Simulation summary

| formula | symmetry | system | functional | substitution energy [eV] |
|---|---|---|---|---|
| Nb4GaC2P | P-6m2 | Sn dopant on a Ga site, substitution level 1/4 | PET-OMat-S (machine-learned potential) | 0.31 |